Computed values

| compound | symmetry | method | unit-cell volume (hexagonal axes) [Å³] | number of atoms in the cell |
|---|---|---|---|---|
| HgCd4Te5 | R3m | r2SCAN meta-GGA | 1057 | 30 |